Calculated properties

* La₃CuO₆ (P2/m): SevenNet-0+D3(BJ) (machine-learned potential) unit cell volume 146.9 Å³, number of atoms in the cell 10, volume per atom 14.69 Å³
* Zr₅InB₈Bi (P3m1): r2SCAN+rVV10 unit cell volume 198.3 Å³, number of atoms in the cell 15
* TaSi2 (I4/mmm): PBEsol unit cell volume (6 atoms) 86.75 Å³
* Ca₂Cu₃O₅ (Cmmm): r2SCAN unit cell volume 234.4 Å³, number of atoms in the cell 20